Computed values

DFT (r2SCAN) predicts that ordered YSe₀.₅S₀.₅ (space group R3m) has a net spin moment of 0.0 μB per atom.
r²SCAN+rVV10 predicts that La₂Au₂Sb (space group P4/mbm) has a bare plasma frequency ωpl of 3.41 eV, a √⟨v_F²⟩ of 5.18 ×10⁵ m/s, a ρλ of 23.2 ×10⁻¹⁶ Ω m², a smallest intraband plasma frequency of 3.25 eV, a Drude plasma energy (maximum over directions) of 3.72 eV and a ρλ along the most favorable axis of 18.9 ×10⁻¹⁶ Ω m².
r²SCAN+rVV10 gives MoSi₂(110)/monolayer GaTe a Wad (unrelaxed) of 0.787 J/m2, an interlayer distance of 2.79 Å, a contact work function of 4.15 eV and an E_vac(with sheet) − E_vac(without sheet) of -0.196 eV.
r²SCAN+rVV10 gives Mg₅N₃ (space group Cmcm) a density ρ of 2.47 g/cc, a decomposition energy (negative if stable) of 119 meV/atom, a crystal binding energy relative to isolated atoms of 3.71 eV atom⁻¹ and a D(EF) of 0.16 per eV per atom.
r²SCAN+rVV10 predicts that SnO2 (space group Pbca) has a density ρ of 6.66 g/cc, a decomposition energy (negative if stable) of 68 meV/atom and a crystal binding energy relative to isolated atoms of 4.94 eV atom⁻¹. In the lab, SnO2 (P42/mnm) shows a density of 6.95 g/cm³ (298 K). In the lab, SnO2 (rutile, P42/mnm) shows a cohesive energy of 330 kcal/mol.
DFT (r2SCAN) predicts that Sr₃CuZn₂ (space group Pnma) has a mean Bader charge on strontium atoms of 1.21 e, a mean Bader charge on copper atoms of -1.02 e and a mean Bader charge on zinc atoms of -1.31 e.
DFT (r2SCAN) predicts that Li₃AlMo₂O₆(AsO₄)₂ (space group P1̄) has a root-mean-square displacement of lithium atoms along a at 298 K of 0.135 Å, a √⟨u_b²⟩ of Li at 298 K of 0.136 Å, a u_rms of Li along c at 298 K of 0.210 Å, a root-mean-square displacement of aluminum atoms along a at 298 K of 0.067 Å, a √⟨u_b²⟩ of Al at 298 K of 0.074 Å and a u_rms of Al along c at 298 K of 0.070 Å.
r²SCAN+U predicts that AlCrNbO6 (space group P42nm) has a mean Bader charge on aluminum atoms of 2.60 e, a mean Bader charge on chromium atoms of 2.12 e, a mean Bader charge on niobium atoms of 2.93 e and a mean Bader charge on oxygen atoms of -1.27 e.
DFT (r2SCAN) predicts that MgPd₁₄Pt (space group P4/mmm) has a D(EF) with spin-orbit interaction of 1.32 per eV per atom.
hybrid DFT (HSE06) predicts that a N self-interstitial neighboring Si on the Ga site (Nᵢ–Si_Ga) in wurtzite GaN (space group P6₃mc) has a net spin moment at charge +2 of 2 μ_B, a net spin moment at charge +1 of 1 μ_B and a net spin moment at charge 0 of 0 μ_B.
hybrid DFT (HSE06) predicts that a vacant O site (Va_O) in monoclinic Ba₂BiTaO₆ (on the 8j site with fractional coordinates 0.03, 0.27, 0.31) (remark: further charges may be stable; The perfect crystal gains by a distortion that a defect or a carrier set off in another calculation, so it is probably unstable at 0 K, and these numbers are for the undistorted form) has a (0/2+) defect level above the top of the valence band of 2.13 eV and a (0/2+) defect level below the bottom of the conduction band of 1.40 eV.
DFT (r2SCAN) gives Sc₃SiC (space group Cmcm) a magnetization of 0.16 T and a spin polarization at EF of 14 %.
DFT (r2SCAN) predicts that Cu₃O₂(AsO₄) (space group Cmc2₁) has a hull distance of 70 meV/atom, a crystal binding energy relative to isolated atoms of 4.02 eV atom⁻¹ and a density ρ of 4.94 g/cc.
r²SCAN+rVV10 gives HgCd₄Cl₈ (space group C2/m) a hull distance of 38 meV/atom, a crystal binding energy relative to isolated atoms of 2.56 eV atom⁻¹, a density ρ of 4.63 g/cc and an E_form (SOC) of -1.272 eV atom⁻¹.
DFT (r2SCAN) gives Rh₆GeB₃ (space group P2₁/m) a mean Bader charge on rhodium atoms of -0.14 e, a mean Bader charge on germanium atoms of 0.42 e and a mean Bader charge on boron atoms of 0.14 e.
r²SCAN + spin-orbit coupling gives conduction electrons in SrY₂F₈ (space group C2/m) a thermopower at 600 K for a doping level of 1e+18 cm⁻³ of -598 uV/K, a thermopower at 600 K for a doping level of 1e+19 cm⁻³ of -401 uV/K, a thermopower at 600 K for a doping level of 1e+20 cm⁻³ of -212 uV/K and a thermopower at 600 K for a doping level of 1e+21 cm⁻³ of -75 uV/K.
r²SCAN+rVV10 predicts that Rb₃HTe (space group Pm3̄m) has a pressure derivative of the band gap of 59.9 meV/GPa, a calculated band gap volume deformation potential of -0.96 eV, a calculated logarithmic volume derivative of the minimum direct bandgap of -3.38 eV and a K of 16.0 GPa.
DFT (r2SCAN) gives CaLa₈Pd₆ (space group R3̄) a ΔHf of -0.7 eV atom⁻¹.
DFT (r2SCAN) gives AgAu5Ge (space group P4/mmm) a bare plasma frequency ωpl of 7.41 eV, a √⟨v_F²⟩ of 11.8 ×10⁵ m/s, a ρλ of 10.8 ×10⁻¹⁶ Ω m², a smallest intraband plasma frequency of 7.29 eV, a Drude plasma energy (maximum over directions) of 7.47 eV and a ρλ along the most favorable axis of 10.6 ×10⁻¹⁶ Ω m².
r²SCAN+rVV10 predicts that WMo₃Te₂Se₆ (space group P6̄m2) has a shortest Mo–Se bond length of 2.54 Å and a shortest W–Te bond length of 2.70 Å.
hybrid DFT (HSE06) predicts that Ra₃TiS₅ (space group I4/mcm) has a calculated band-gap energy of 2.4 eV.
r²SCAN shifted to the HSE06 gap predicts that BiOF (space group Pnma) has a refractive index in the long-wavelength limit of 2.12, a high-frequency dielectric constant of 4.50, a refractive index n (λ = 589 nm) of 2.18, a static electronic birefringence of 0.133, a birefringence at a wavelength of 589 nm of 0.148 and an Abbe number of 27. Measurements on BiOF (zavaritskite, P4/nmm) find a refractive index of 2.213 (at 589 nm).
DFT (r2SCAN) predicts that LaIrAuGe₂ (space group P4/nmm) has an ε2^inter(0.5 eV) of 48, an ε2^inter(0.75 eV) of 35, an ε2^inter(1 eV) of 28, an ε2^inter(1.25 eV) of 26, an ε2^inter(1.5 eV) of 18 and an ε2^inter(2 eV) of 11.
DFT (r2SCAN) predicts that Hf₂WAl (space group P4/mmm) has a D(EF) with spin-orbit interaction of 0.48 per eV per atom and a cohesive energy with SOC of 6.04 eV atom⁻¹.
DFT (r2SCAN) predicts that VMn₃P₄ (space group Pm) has a bulk elastic modulus of 48 GPa.
r²SCAN + spin-orbit coupling gives CsPbF₅ (space group Imma) a valence-band spin splitting of 0.00 meV, a valence-band linear Rashba/Dresselhaus spin-splitting coefficient of 0.00 eV Å, a spin-orbit-induced spin splitting in the conduction band of 0.00 meV and a conduction-band spin-splitting coefficient α of 0.00 eV Å.
hybrid DFT (HSE06) gives C₅H₅CuN₆O (space group P2₁/c) a calculated band-gap energy of 1.3 eV.
r²SCAN with HSE06 band edges gives Fe on the Sc site (Fe_Sc) in Sc₁₁Nb₃O₂₄ (space group P1) (1a site, fractional coordinates 0.53, 0.28, 0.18, growth limit where the defect forms most readily) (remark: further charges may be stable) an E_f(q = +3, EF = E_VBM) of -2.68 eV, an E_f(q = +2, EF = E_VBM) of -2.17 eV, an E_f(q = +1, EF = E_VBM) of -1.07 eV, an E_f(q = 0, EF = E_VBM) of 0.49 eV, an E_f(q = -1, EF = E_VBM) of 4.02 eV and an E_f(q = -2, EF = E_VBM) of 8.22 eV.
DFT (r2SCAN) predicts that BaSrZnWO₆ (space group I4̄) has a V/N of 13 Å³ per atom.
r²SCAN with HSE06 band edges predicts that Sn vacancy in Cu6SnWSe8 (space group F-43m) has a zero-phonon line for hole capture in charge state +1 of 0.54 eV, a reorganization energy for hole capture by the q = +1 defect of 0.16 eV, a mean phonon energy ħω for hole capture at q = +1 of 15 meV, a lower bound on the HR factor for hole capture at charge +1 of 10.2, a classical NMP hole-capture barrier (initial charge state +1) of 0.24 eV and a free-to-bound emission peak (radiative hole capture, initial q = +1) of 0.38 eV.
DFT (r2SCAN) gives Ti₃NbB₄ (space group Pm) an absorption cross section per particle volume (C_abs/V) for a small sphere immersed in water, 400 to 700 nm of 12 μm²/μm³ and an absorption cross section per particle volume (C_abs/V) for a small sphere immersed in water, 700 to 1350 nm of 5.5 μm²/μm³.
DFT (r2SCAN) gives N on the O site neighboring C on the O site (N_O–C_O) in α-quartz SiO₂ (space group P3₂21) (remark: C_O–N_O(-3) may not be converged) a metastable (3−/2−) defect level above the top of the valence band of 5.39 eV.